DFT results

- rhombohedral RhTe6Cl3 in R-3c: AMSET without the carriers' screening of phonons (r²SCAN's bands fitted to HSE06's, with spin-orbit coupling) μp at 600 K from AMSET 14 cm²/(V s), p-type PF_max (AMSET, 600 K) 5.7 μW/(cm K²), p-type Seebeck coefficient S (10¹⁹ cm⁻³, 600 K, AMSET) 311 μV K⁻¹, ZT_max (p-type, T = 600 K, κph assumed) 0.23, μh (AMSET, 600 K, second-best axis) 15 cm²/(V s), intrinsic hole–polar-phonon scattering rate at 600 K 203.6 per ps
- monoclinic Zn2Si2SbAs3 in C2: AMSET without the carriers' screening of phonons (r²SCAN's bands fitted to HSE06's, with spin-orbit coupling) μp at 600 K from AMSET 166 cm²/(V s), p-type Seebeck coefficient S (10¹⁹ cm⁻³, 600 K, AMSET) 349 μV K⁻¹, μh (AMSET, 600 K, second-best axis) 162 cm²/(V s), intrinsic hole–polar-phonon scattering rate at 600 K 21.9 per ps, ratio of POP to total scattering rate for holes in the pristine crystal at T = 600 K 88 %, p-type conductivity at p = 10¹⁹ cm⁻³ and 600 K (AMSET) 151 S/cm